DFT results

Formula, Space group, Case, Method, Remark, Result
uranium diboride, #191, -, r²SCAN, the magnetic order is undecided, magnetic moment 0.40 μB per atom
pentaniobium trisilicide, #140, -, r²SCAN, -, absorption of a small sphere in water (400 to 700 nm) 14 μm²/μm³; absorption of a small sphere in water (700 to 1350 nm) 5.0 μm²/μm³
SrZrO₃(110) [Pm3̄m] with a La₂SiO₅(101̄) [P2₁/c] overlayer, -, -, r2SCAN+rVV10 with HSE06 band edges, -, valence offset (film less substrate) -0.17 eV; conduction offset (film less substrate) 1.23 eV
Sn₂CaCs₂S₄, #12, -, r2SCAN+rVV10, -, hole mass (at 25° from [101]) 0.45 m_e; hole mass (along b) 1.6 m_e; hole mass (at 19° from [10−1]) 3.6 m_e
NaCuZrS3, Cmcm, "Al on Zr's site, in the growth that favours it most", r2SCAN with HSE06 band edges, -, formation energy with Fermi level at valence band top (charge +1) 1.89 eV; formation energy with Fermi level at valence band top (charge 0) 1.69 eV; formation energy with Fermi level at valence band top (charge -1) 1.70 eV
RuV₂, #139, -, r²SCAN, -, absorption of a small sphere in water (400 to 700 nm) 7.0 μm²/μm³; absorption of a small sphere in water (700 to 1350 nm) 4.1 μm²/μm³
SiSe2F5, C2/m, -, r2SCAN+rVV10, -, permittivity at 633 nm (ε1) 3.5; permittivity at 633 nm (ε2) 0.04
Fddd TiGe2(111) on Pnnm FeP2(010), -, -, r2SCAN+rVV10, -, shortest distance across 2.25 Å; interface dipole -0.780 eV
ZnNa₂H₂Te, #62, -, an optimally tuned hybrid with spin-orbit coupling, -, computed band gap 3.70 eV
RhZnCa₂O₆, #12, -, HSE06, -, computed band gap 1.23 eV
stannite copper cadmium tin selenide, #121, uniaxially strained by +1.5% along [001], PBEsol, -, lowest optical phonon at the zone centre (negative if imaginary) 46.67 cm⁻¹
Ba(110) on Nb2C(01−11) (anti-CdI2 structure), -, -, r2SCAN+rVV10, -, work of separation 1.72 J/m²; work of adhesion (at most twice the metal's surface energy) 0.80 J/m²; contact angle 0 degrees; spacing 2.72 Å
Al₂FeTa, #25, -, r²SCAN, -, formation energy -0.27 eV per atom
GaW₂Ti, #123, -, r²SCAN, -, formation energy -0.05 eV per atom
K2LiVO4, C2/m, -, r²SCAN, -, "rms displacement at 298 K (V, a) 0.100 Å; rms displacement at 298 K (V, b) 0.094 Å; rms displacement at 298 K (V, c) 0.081 Å; rms displacement at 298 K (O, a) 0.142 Å; rms displacement at 298 K (O, b) 0.131 Å; rms displacement at 298 K (O, c) 0.123 Å"
UHg₂RbI₆, #148, -, r2SCAN+U, -, "electrons per atom (filled shells, Rb 4p) 6.0; band centre from the valence band top (filled shells, Rb 4p) -10.30 eV; electrons per atom (filled shells, Hg 5d) 10; band centre from the valence band top (filled shells, Hg 5d) -4.06 eV; electrons per atom (filled shells, U 6d) 2.7; electrons per atom (filled shells, U 5f) 2.8"